DFT results

SrCa3Sn4O12 (space group Pm) by r2SCAN meta-GGA → conventional cell volume 252.2 Å³, number of formula units Z 1
CrCsF3 (space group I4/mcm) by GGA-PBE → unit cell volume 366.8 Å³, number of formula units Z 4
Cs2GeBrI5 (space group I4mm) by DFT-LDA → conventional cell volume 659.8 Å³, number of formula units Z 2
InCuPd (space group P-6m2) by GGA-PBEsol → cell volume (Z = 4) 186.9 Å³, volume per atom 15.57 Å³